Calculated properties

Calculations on monoclinic ThSnS3 in #11 with MACE-MPA-0 (machine-learned potential) yield a volume of the unit cell of 250.1 Å³ and a number of atoms in the cell of 10.
Calculations on B1 germanium carbide with MACE-MPA-0 (machine-learned potential) yield a volume of the unit cell (8 atoms) of 88.35 Å³ and a volume per atom of 11.04 Å³.
Calculations on orthorhombic ScPtNiCu in #47 with DFT (LDA) yield a volume of the unit cell of 52.93 Å³ and a number of atoms in the cell of 4.
With DFT-r2SCAN, we obtain for monoclinic Ti8ZnSb2 in #12 a volume of the unit cell of 394.0 Å³ and a number of formula units Z of 2.
Calculations on orthorhombic FeNiB2 in #31 with DFT-PBE yield a volume of the unit cell of 63.62 Å³ and a number of atoms in the cell of 8.
Calculations on Sc3HfCu2 in P4mm with SevenNet-l3i5 (machine-learned potential) yield a volume of the unit cell (6 atoms) of 115.5 Å³ and a volume per atom of 19.24 Å³.
Calculations on CdAlSbS in Pmn21 with r2SCAN+rVV10 yield a volume of the unit cell (8 atoms) of 214.5 Å³.
With DFT-PBEsol, we obtain for monoclinic Pd3AuIn5Sn3 in #8 a volume of the unit cell (24 atoms) of 532.0 Å³.
Calculations on monoclinic Ti2N2O in #9 with PET-OMAD-S (machine-learned potential) yield a volume of the unit cell (20 atoms) of 204.6 Å³.
Calculations on beta1-Cu3Al in #225 with DFT-r2SCAN yield a volume of the unit cell of 192.6 Å³ and a number of atoms in the cell of 16.
Calculations on triclinic Nb4N4SO3 in #1 with DFT-PBEsol yield a volume of the unit cell (12 atoms) of 137.2 Å³.
With SCAN, we obtain for hexagonal HfSiC2 in #186 a volume of the unit cell (Z = 2) of 103.5 Å³.
With r2SCAN+U, we obtain for rhombohedral NaBaFeRhO6 in #146 a volume of the unit cell (hexagonal axes, 30 atoms) of 361.8 Å³.
With PET-MAD-S 1.6 (machine-learned potential), we obtain for CsNaAu2F8 in Imm2 a volume of the unit cell of 405.3 Å³, a number of atoms in the cell of 24 and a volume per atom of 16.89 Å³.
With PET-OMat-S (machine-learned potential), we obtain for orthorhombic BaSrAu2Ga2Sn4 in #38 a volume of the unit cell of 531.1 Å³ and a number of formula units Z of 2.
Calculations on PbClF in F-43m with DFT-PBEsol yield a volume of the unit cell (12 atoms) of 274.6 Å³.